{"formula": "Cs2PtCl6(110) deposited on InP(110)", "xc": "r2SCAN+rVV10", "work of separation W_sep [J/m^2]": 0.342, "shortest nearest-neighbor distance across the interface [Å]": 2.09, "dipole potential step across the interface [eV]": 0.542}
{"formula": "InSb(110) deposited on NdGaO3(001)", "xc": "r2SCAN+rVV10", "work of separation W_sep [J/m^2]": 0.69, "shortest nearest-neighbor distance across the interface [Å]": 2.16, "dipole potential step across the interface [eV]": 0.11}
{"formula": "ScAs(100) deposited on TbZn(100)", "xc": "r2SCAN+rVV10", "work of separation W_sep [J/m^2]": 1.94, "shortest nearest-neighbor distance across the interface [Å]": 2.79, "V_CPD [eV]": 1.19}
{"formula": "HfB2(11-20) deposited on hexagonal GaN(11-20)", "xc": "r2SCAN+rVV10", "remark": "this method failed a lab check: work of separation", "work of separation W_sep [J/m^2]": 3.00}
{"formula": "P4/nmm SrHCl(001) on R-3m Sr3V2O8(0001)", "xc": "r2SCAN+rVV10", "work of separation W_sep [J/m^2]": 0.291, "shortest nearest-neighbor distance across the interface [Å]": 3.00, "dipole potential step across the interface [eV]": 0.495}
{"formula": "ZnO(10-10) deposited on Zr3N4(100)", "xc": "r2SCAN+rVV10", "work of separation W_sep [J/m^2]": 2.06, "shortest nearest-neighbor distance across the interface [Å]": 1.95, "dipole potential step across the interface [eV]": 0.30}
{"formula": "cubic LaAlO3(110) deposited on NbRuSb(110)", "xc": "r2SCAN+rVV10", "work of separation W_sep [J/m^2]": 1.62, "shortest nearest-neighbor distance across the interface [Å]": 1.92, "dipole potential step across the interface [eV]": -0.501}
{"formula": "Rh(111)–N-terminated δ-MoN-type MoN(11−20) interface", "xc": "r2SCAN+rVV10", "work of separation W_sep [J/m^2]": 2.53, "work of adhesion Wad (at most 2γ_metal) [J/m^2]": 2.53, "equilibrium contact angle [degrees]": 93, "metal–substrate distance [Å]": 0.99}
{"formula": "LiF(100) deposited on ZrOS(100), fit 2", "xc": "r2SCAN+rVV10", "work of separation W_sep [J/m^2]": 1.09, "shortest nearest-neighbor distance across the interface [Å]": 1.93, "dipole potential step across the interface [eV]": -0.940}
{"formula": "Se(10-10) deposited on hexagonal CdSe(0001)A", "xc": "r2SCAN+rVV10", "work of separation W_sep [J/m^2]": 0.31, "shortest nearest-neighbor distance across the interface [Å]": 3.10, "dipole potential step across the interface [eV]": -0.39}
{"formula": "R-3m YOF(0001) on P-3m1 CaCd2As2(0001)", "xc": "r2SCAN+rVV10", "work of separation W_sep [J/m^2]": 0.362, "shortest nearest-neighbor distance across the interface [Å]": 2.66, "dipole potential step across the interface [eV]": -0.487}
{"formula": "TiC(100) deposited on Zr9S2(001)", "xc": "r2SCAN+rVV10", "work of separation W_sep [J/m^2]": 3.20, "shortest nearest-neighbor distance across the interface [Å]": 2.17, "V_CPD [eV]": 1.01}
{"formula": "P63/mmc Zr(0001) on F-43m GaP(110)", "xc": "r2SCAN+rVV10", "remark": "this method failed a lab check: work of separation", "work of separation W_sep [J/m^2]": 2.78}
{"formula": "PtSi(101) deposited on MgTe(11-20)", "xc": "r2SCAN+rVV10", "remark": "this method failed a lab check: work of separation", "work of separation W_sep [J/m^2]": 1.34}
{"formula": "ZrB2(10-11) deposited on InGaP2(112) [zincblende (110)]", "xc": "r2SCAN+rVV10", "remark": "this method failed a lab check: work of separation", "work of separation W_sep [J/m^2]": 1.95}
{"formula": "BaCO3(001) deposited on cubic ZrO2(111)", "xc": "r2SCAN+rVV10", "work of separation W_sep [J/m^2]": 0.374, "shortest nearest-neighbor distance across the interface [Å]": 2.70, "dipole potential step across the interface [eV]": -0.692}